Calculated properties

## LaYO3 [R-3], at 9 GPa
HSE06+BSE results
remark: doubtful
E$_b$^exc of the direct-exciton ground state: 0.701 eV
energy of the lowest optically active exciton: 5.343 eV
refractive index at 589 nm including excitonic effects: 2.111

## Th$_4$NpS$_{10}$ [I4/m]
r2SCAN results
largest local spin moment inside an integration sphere: 2.98 Bohr magnetons

## SrIrO$_3$ [Cmcm]
PBEsol results
remark: doubtful
volume: 12.1 Å³ per atom

## SrZr$_4$(AsO$_4$)$_6$ [R-3], Nb incorporated on the Zr sublattice (Nb$_\text{Zr}$), 6c lattice site at (0, 0, 0.36) in reduced coordinates
DD-RSH-CAM results
trap level E$_t$ − E$_v$ (+1/0): 5.54 eV
trap depth E$_c$ − E$_t$ (+1/0): 3.44 eV
trap level E$_t$ − E$_v$ (0/-1): 6.50 eV
trap depth E$_c$ − E$_t$ (0/-1): 2.48 eV
trap level E$_t$ − E$_v$ (-1/-3): 7.05 eV
trap depth E$_c$ − E$_t$ (-1/-3): 1.93 eV

## SrNiReO6 [C2]
r2SCAN+U results
avg. Bader charge (Sr): 1.72 e
avg. Bader charge (Ni): 1.49 e
avg. Bader charge (Re): 3.10 e
avg. Bader charge (O): -1.05 e

## Sc$_5$MgNi$_6$ [Immm]
r2SCAN results
shortest Sc–Ni bond length: 2.66 Å
shortest Mg–Ni bond length: 2.76 Å

## ScSbTe$_3$ [R3m], temperature: 300
Boltzmann equation in PET-MAD, on a structure that the potential relaxed and DFT didn't results
directionally averaged lattice contribution to the thermal conductivity at room temperature (MLFF + BTE): 1.82 W/mK
κ$_{ph}$ at room temperature along the most thermally conductive direction, from the BTE using a machine learning potential (MLP): 2.40 W/mK
smallest eigenvalue of κ$_{lat}$ (ML potential, phonon BTE, T = 300 K): 0.65 W/mK
ratio of κ$_L$ along the most conductive direction to that along the least conductive at room temperature (Boltzmann transport, ML interatomic potential): 3.68
direction-averaged LTC in the isotopically pure limit at room temperature (MLP-based phonon BTE): 1.83 W/mK
mean frequency-normalised phonon linewidth at room temperature from MLIP-based Boltzmann transport: 2.64 %

## CoAl$_3$ [P6$_3$/mmc]
r2SCAN results
C$_{abs}$/V of a small sphere in water (400–700 nm): 8.6 μm²/μm³
C$_{abs}$/V of a small sphere in water (700–1350 nm): 2.7 μm²/μm³

## La$_2$Rh$_3$Ga$_5$ [Ibam]
r2SCAN results
resistivity–mean free path product along the worst axis: 37.6 ×10⁻¹⁶ Ω m²

## TlSb$_3$F$_{18}$ [P-3]
r2SCAN+rVV10 results
second-order elastic constant C$_{15}$: -3.5 GPa

## Ga$_{0.1875}$In$_{0.8125}$As–Ga$_{0.4375}$In$_{0.5625}$As heterointerface, pseudomorphic on InP(001)
HSE06+SOC results
conduction band offset (Ga0.4375In0.5625As relative to Ga0.1875In0.8125As): 0.104 eV
valence band offset (Ga0.1875In0.8125As relative to Ga0.4375In0.5625As): 0.0754 eV
calculated bandgap of Ga0.1875In0.8125As: 0.421 eV
calculated bandgap of Ga0.4375In0.5625As: 0.601 eV

## Ag2Au3 [C2/m]
r2SCAN results
Ag 4d partial density of states at the Fermi level per eV per Ag atom: 0.041
Au 5d partial density of states at the Fermi level per eV per Au atom: 0.072

## Y$_3$Fe$_8$Co [R-3m]
r2SCAN results
density of states at the Fermi level: 0.46 per eV per atom

## Cs$_3$In(SO$_4$)$_3$ [R3c]
r2SCAN results
EFG V$_{zz}$ (Cs): 5.23 ×10²¹ V/m²
η of the EFG at Cs: 0.96
unsigned quadrupole coupling constant (QCC) of Cs: 0.433 MHz
frequency of the uppermost Cs NQR line: 0.084 MHz
EFG V$_{zz}$ (In): -0.30 ×10²¹ V/m²
η of the EFG at In: 0.00

## P-6m2 WN(10-12) on Fd-3m Ge(100)
r2SCAN+rVV10 results
shortest interatomic distance across the interface: 2.47 Å
interface dipole Δ: -0.00177 eV

## HgMg$_3$Te$_3$Se [Pm]
LDA results
average electron effective mass: 0.10 m_e

## Ta3Mo3C [P21/m]
r2SCAN results
volume: 15.2 Å³ per atom

## CaYPt$_2$In$_4$ [Amm2]
r2SCAN results
resistivity–mean free path product along the worst axis: 19.4 ×10⁻¹⁶ Ω m²

## La$_3$Au$_3$In$_8$ [C2/m]
r2SCAN results
density of states at the Fermi level with spin-orbit coupling: 0.40 per eV per atom

## Ti$_3$P(011) [Pnma]
PBEsol results
work function φ: 3.50 eV

## BaMg$_3$Ge$_2$ [C2/m], partner: Al(111)
a learned potential, on a structure that it relaxed and DFT didn't results
ML force field W$_{adh}$ for the interface with Al(111) (MLFF-optimised structure, not re-optimised by DFT): 0.88 J/m²

## Pm-3m ZrIr3(111) on P63/mmc WSe2(0001)
r2SCAN+rVV10 with HSE06 band edges results
remark: this method failed a lab check: a barrier's change between two metals on one substrate
electron injection barrier: 0.40 eV
hole injection barrier: 1.01 eV

## CrB$_2$O$_4$ [C2/c]
r2SCAN+U results
EFG V$_{zz}$ (Cr): 7.23 ×10²¹ V/m²
η of the EFG at Cr: 0.21
unsigned quadrupole coupling constant (QCC) of Cr: 26.2 MHz
frequency of the uppermost Cr NQR line: 13.2 MHz
EFG V$_{zz}$ (B): -0.63 ×10²¹ V/m²
η of the EFG at B: 0.80

## ZrRuNiSi2 [I-4m2]
PBEsol results
remark: without LO-TO splitting
highest phonon wavenumber at q = 0 (without LO–TO splitting): 522 1/cm